CdHgSeTe (R3m) was studied in PBE+D3(BJ), where its unit cell volume (hexagonal axes) equals 770.0 Å³, its number of formula units Z equals 6 and its volume per atom equals 32.08 Å³.
KLi2As (Pmmn) was studied in r2SCAN, where its unit cell volume equals 186.1 Å³, its number of formula units Z equals 2 and its volume per atom equals 23.26 Å³.
Os2BeSi (Fm-3m) was studied in r2SCAN, where its unit cell volume (16 atoms) equals 188.2 Å³.
WPt5 (P-62m) was studied in EAM (force field), where its unit cell volume equals 94.13 Å³, its number of formula units Z equals 1 and its volume per atom equals 15.69 Å³.
Lu5ScRu4Al2 (I4/mmm) was studied in r2SCAN, where its unit cell volume equals 460.1 Å³ and its number of atoms in the cell equals 24.
rock-salt MnTe was studied in r2SCAN, where its unit cell volume equals 197.8 Å³ and its number of formula units Z equals 4.
NaInO2 (R-3m) was studied in OFR2, where its unit cell volume (hexagonal axes) equals 148.0 Å³ and its number of formula units Z equals 3.
Within r2SCAN, AcBO3 (Pnma) is found to have a unit cell volume (20 atoms) of 270.8 Å³ and a volume per atom of 13.54 Å³.
TaAs (P-62m) was studied in PET-MAD-S 1.6 (machine-learned potential), where its unit cell volume equals 120.4 Å³, its number of formula units Z equals 3 and its volume per atom equals 20.06 Å³.
Within r2SCAN, NaCl-type CuBr is found to have a unit cell volume (8 atoms) of 153.3 Å³ and a volume per atom of 19.16 Å³.
Within PET-MAD-S 1.6+D3(BJ) (machine-learned potential), 2H-WSSe (P63mc) is found to have a unit cell volume (Z = 2) of 115.4 Å³.
Within PBEsol, Y4Ir7Pb6 (Im-3m) is found to have a unit cell volume of 683.9 Å³ and a number of atoms in the cell of 34.
CrRh2Te4 (C2/m) was studied in PBE, where its unit cell volume equals 322.8 Å³ and its number of atoms in the cell equals 14.
Within RPBE, TiO2 (Fd-3m) is found to have a unit cell volume of 605.8 Å³ and a number of formula units Z of 8.
Within PET-OMAD-S (machine-learned potential), HfSiC2 (P63mc) is found to have a unit cell volume of 104.5 Å³ and a number of formula units Z of 2.
GeHPO3 (Pc) was studied in r2SCAN, where its unit cell volume equals 194.0 Å³ and its number of formula units Z equals 2.
Within PBEsol, Cr3CAs (Cmcm) is found to have a unit cell volume (Z = 4) of 218.4 Å³ and a volume per atom of 10.92 Å³.
Within r2SCAN+D3(BJ), ScSbTe3 (P3m1) is found to have a unit cell volume of 177.0 Å³ and a number of atoms in the cell of 5.
KLi4AlO4 (P21/c) was studied in r2SCAN, where its unit cell volume equals 874.4 Å³ and its number of formula units Z equals 8.
Within r2SCAN, KInAs (P-1) is found to have a unit cell volume (6 atoms) of 187.0 Å³.
Within r2SCAN, UIrPN (P4/nmm) is found to have a unit cell volume (8 atoms) of 124.4 Å³.
ZrNi4Ir (F-43m) was studied in r2SCAN, where its unit cell volume equals 301.7 Å³, its number of formula units Z equals 4 and its volume per atom equals 12.57 Å³.
Na2CoO3 (Cc) was studied in r2SCAN, where its unit cell volume equals 335.8 Å³ and its number of atoms in the cell equals 24.
Y6NpO12 (R-3) was studied in r2SCAN, where its unit cell volume (hexagonal axes, Z = 3) equals 798.6 Å³ and its volume per atom equals 14.01 Å³.